Computed values

We ran r²SCAN on Sr2CdIrO6 (strontium cadmium iridium oxide) [C2/m] and found that its nearest neighbours (Ir–O) is 1.93 Å, its nearest neighbours (Cd–O) is 2.24 Å and its nearest neighbours (Sr–O) is 2.49 Å. When Ag2MgHgCl6 (silver magnesium mercury chloride) [R3] is calculated with r²SCAN, the nearest neighbours (Mg–Cl) is 2.49 Å, the nearest neighbours (Ag–Cl) is 2.62 Å and the nearest neighbours (Hg–Cl) is 2.63 Å. When NpFeRh2 intermetallic [P4/mmm] is calculated with r²SCAN, the nearest neighbours (Fe–Rh) is 2.79 Å and the nearest neighbours (Np–Rh) is 2.79 Å. When Ca2Pt6AlB [R-3m] is calculated with r²SCAN, the nearest neighbours (Pt–B) is 2.09 Å, the nearest neighbours (Pt–Al) is 2.52 Å and the nearest neighbours (Ca–Pt) is 3.04 Å. We ran r2SCAN+U on MnAuPaO6 [P42nm] and found that its nearest neighbours (Mn–O) is 1.82 Å, its nearest neighbours (Au–O) is 2.02 Å and its nearest neighbours (Pa–O) is 2.10 Å. We ran r²SCAN on Zr3Bi [P4/mmm] and found that its nearest neighbours (Zr–Bi) is 3.16 Å and its nearest neighbours (Zr–Zr) is 3.16 Å. We ran r2SCAN+rVV10 on K2TlBi [Pbcm] and found that its nearest neighbours (Tl–Bi) is 3.14 Å and its nearest neighbours (K–Bi) is 3.55 Å. When Li4Ba2InBi3 intermetallic [P-4m2] is calculated with r2SCAN+rVV10, the nearest neighbours (Li–Bi) is 2.74 Å, the nearest neighbours (Li–In) is 2.90 Å and the nearest neighbours (Ba–Bi) is 3.63 Å. When Cs3TlMo2O8 [P-3m1] is calculated with r²SCAN, the nearest neighbours (Mo–O) is 1.75 Å, the nearest neighbours (Tl–O) is 2.79 Å and the nearest neighbours (Cs–O) is 2.88 Å. We ran r²SCAN on NiPt2 intermetallic [Pm] and found that its nearest neighbours (Ni–Pt) is 2.56 Å, its nearest neighbours (Pt–Pt) is 2.61 Å and its nearest neighbours (Ni–Ni) is 2.63 Å. We ran r²SCAN on LaNi2Si3 (lanthanum nickel silicide) [I4/mmm] and found that its nearest neighbours (Ni–Si) is 2.30 Å and its nearest neighbours (La–Si) is 3.10 Å. When Y2Bi4S9 [P-3c1] is calculated with r2SCAN+rVV10, the nearest neighbours (Y–S) is 2.71 Å and the nearest neighbours (Bi–S) is 2.77 Å. When Cs3AgPo [P63/m] is calculated with r2SCAN+rVV10, the nearest neighbours (Ag–Ag) is 2.78 Å, the nearest neighbours (Cs–Ag) is 3.74 Å and the nearest neighbours (Cs–Po) is 3.92 Å. When Fe2CoRh9 intermetallic [P4/mmm] is calculated with r²SCAN, the nearest neighbours (Co–Rh) is 2.65 Å, the nearest neighbours (Rh–Rh) is 2.65 Å and the nearest neighbours (Fe–Rh) is 2.67 Å. We ran r2SCAN+rVV10 on caesium hexachloroosmate [Fm-3m] and found that its nearest neighbours (Os–Cl) is 2.35 Å and its nearest neighbours (Cs–Cl) is 3.58 Å. When Y2Ni5Si4 [Fmmm] is calculated with r²SCAN, the nearest neighbours (Ni–Si) is 2.22 Å and the nearest neighbours (Y–Si) is 3.00 Å.